Calculated properties

D019 Fe3Sn (P63/mmc) by r2SCAN → conventional cell volume (8 atoms) 113.3 Å³
MoCr$_2$Ge$_6$ (C222, No. 21) by SevenNet-0 (machine-learned potential) → conventional cell volume (Z = 2) 270.6 Å³, volume per atom 15.03 Å³
Hf$_3$N$_2$ (R3m, No. 160) by vdW-DF-C09 → conventional cell volume (hexagonal axes, 15 atoms) 205.8 Å³, volume per atom 13.72 Å³
Ca2ScAsO6 (Fm-3m) by SevenNet-0 (machine-learned potential) → conventional cell volume (Z = 4) 472.1 Å³, volume per atom 11.80 Å³